rev-vdW-DF2 gives NbTeI3 (P2/c) a unit-cell volume of 702.8 Å³ and a number of formula units Z of 4.
DFT (r2SCAN) predicts that NiRh2Zn (Fm-3m) has a cell volume of 206.6 Å³, a number of formula units Z of 4 and a volume per atom of 12.91 Å³.